Simulation summary

Formula	Space group	Case	Method	Remark	Result
K2ReH9	P-62m	-	r²SCAN	-	minimum Re–H interatomic distance 1.67 Å; minimum K–H interatomic distance 2.67 Å
zinc-blende SiGe	F-43m	(F_{i}–C_{Si}) defect complex, modeled as an ordered alloy	r²SCAN	C_Si–F_i(-1) can rearrange into a lower defect; C_Si(0) can rearrange into a lower defect; F_i can rearrange into a lower defect	pair binding energy for (C_{Si}-F_{i})^{1-} formed from C_{Si}^{0} + F_{i}^{1-} (positive means attraction) -0.16 eV
BaPt2Al2	P21/c	-	r²SCAN	-	ρλ along the worst axis 46.0 ×10⁻¹⁶ Ω m²
orthorhombic La2PtAu	Pmc21	-	r²SCAN	-	real part of the relative permittivity at 633 nm -3.0; ε″(633 nm) 11
Pd3Cu7	C2/m	+1.2% uniaxial strain along [001]	HSE06	-	DOS within ~0.2 eV of EF 0.207 states/eV per atom; strain energy 0.996 meV/atom; tension-positive uniaxial stress 1.948 GPa
monoclinic Hf5S8	C2/m	-	r²SCAN	-	⟨ε2^inter⟩ (800–2500 nm) 14
rhombohedral Sb2TeS2(0001) surface	R3m	-	r2SCAN+rVV10	-	γ_surf 0.20 J/m^2
tetragonal Ti2V2In	I4/mmm	-	r²SCAN	-	Vzz at the Ti nucleus 0.11 ×10²¹ V/m²; EFG asymmetry parameter η at the Ti site 0.00; size of the Ti NMR quadrupolar coupling CQ 0.643 MHz; highest pure quadrupole resonance frequency of titanium 0.138 MHz; Vzz at the V nucleus 2.06 ×10²¹ V/m²; EFG asymmetry parameter η at the V site 0.00
cubic Ti3Ga2O	P4132	-	r²SCAN	-	avg. Bader charge (Ti) 1.09 e; avg. Bader charge (Ga) -0.90 e; avg. Bader charge (O) -1.47 e
w-aluminium nitride	-	(V_{Al}–C_{N}) defect complex	HSE06	C_N–v_Al(-4) may not be converged; C_N–v_Al can rearrange into a lower defect; v_Al can rearrange into a lower defect	pair binding energy for Fermi level at the conduction band minimum (positive means attraction) -1.99 eV
orthorhombic HgZnSe2	Ima2	-	r²SCAN	-	energy relative to the R3m ordering -7.587 meV/atom
tetragonal ScAl8	I4/mmm	-	r²SCAN	-	hyperbolic window width 0.00 eV; ⟨ε2^inter⟩ (800–2500 nm) 99
hexagonal Ba4Ta2O9	P63/m	-	r2SCAN+D3(BJ)-ATM	-	lowest optical-branch frequency at the BZ center (negative for an imaginary mode) 37.84 cm^-1; orientationally averaged electronic relative permittivity εr,∞ 3.650; long-wavelength refractive index n∞ averaged over polarisation directions 1.910; refractive index difference ne − no -0.102
orthorhombic NaTlCaCl4	Imma	-	r2SCAN + SOC	-	spin splitting of the valence band 0.00 meV; valence-band spin-splitting coefficient α 0.00 eV Å; spin splitting ΔCB 0.00 meV; CB spin-splitting coefficient α 0.00 eV Å
triclinic Ba2Cu2AlF12	P-1	T = 300 K	r²SCAN	-	frequency at 50% cumulative lattice thermal conductivity for 100 nm grains 53 cm^-1; frequency at 90% cumulative lattice thermal conductivity for 100 nm grains 220 cm^-1
orthorhombic La2CrO5	Pnma	-	r2SCAN+U shifted to the HSE06 gap	-	refractive index n along [100] at λ = 589 nm 2.05; refractive index for 589 nm light polarised parallel to the b-axis 2.10; real part of the refractive index for E ∥ c at 589 nm 2.10